Calculated properties

r²SCAN+rVV10 run on Ni2AsS2 [P63/mmc] finished: imaginary part of the interband dielectric function at 0.5 eV = 40, imaginary part of the interband dielectric function at 0.75 eV = 38, imaginary part of the interband dielectric function at 1 eV = 24, imaginary part of the interband dielectric function at 1.25 eV = 35, imaginary part of the interband dielectric function at 1.5 eV = 23, imaginary part of the interband dielectric function at 2 eV = 18
r²SCAN run on rhombohedral CeYSeS [R3m, #160] finished: imaginary part of the interband dielectric function at 0.5 eV = 67, imaginary part of the interband dielectric function at 0.75 eV = 44, imaginary part of the interband dielectric function at 1 eV = 30, imaginary part of the interband dielectric function at 1.25 eV = 15, imaginary part of the interband dielectric function at 1.5 eV = 9.9, imaginary part of the interband dielectric function at 2 eV = 5.2
r²SCAN run on RhPt3Zn4 [P4/mmm] finished: imaginary part of the interband dielectric function at 0.5 eV = 31, imaginary part of the interband dielectric function at 0.75 eV = 28, imaginary part of the interband dielectric function at 1 eV = 27, imaginary part of the interband dielectric function at 1.25 eV = 26, imaginary part of the interband dielectric function at 1.5 eV = 23, imaginary part of the interband dielectric function at 2 eV = 19
r²SCAN run on Ta6NiRh [Pm-3] finished: imaginary part of the interband dielectric function at 0.5 eV = 102, imaginary part of the interband dielectric function at 0.75 eV = 64, imaginary part of the interband dielectric function at 1 eV = 64, imaginary part of the interband dielectric function at 1.25 eV = 51, imaginary part of the interband dielectric function at 1.5 eV = 53, imaginary part of the interband dielectric function at 2 eV = 37
r²SCAN run on cubic Nb-In-Sn compound Nb₆InSn [Pm3̄, #200] finished: imaginary part of the interband dielectric function at 3 eV = 21, imaginary part of the interband dielectric function at 5 eV = 8.9
r²SCAN run on orthorhombic Nb-Mn-Co-Ir compound NbMnCoIr [Pmmm, #47] finished: imaginary part of the interband dielectric function at 3 eV = 25, imaginary part of the interband dielectric function at 5 eV = 12
r²SCAN run on tetragonal lanthanum palladium gallium germanide (LaPdGa₃Ge) [I4mm, #107] finished: imaginary part of the interband dielectric function at 0.5 eV = 74, imaginary part of the interband dielectric function at 0.75 eV = 57, imaginary part of the interband dielectric function at 1 eV = 38, imaginary part of the interband dielectric function at 1.25 eV = 22, imaginary part of the interband dielectric function at 1.5 eV = 21, imaginary part of the interband dielectric function at 2 eV = 23
r²SCAN run on BaSrZn10 [Pmmm] finished: imaginary part of the interband dielectric function at 3 eV = 11, imaginary part of the interband dielectric function at 5 eV = 4.0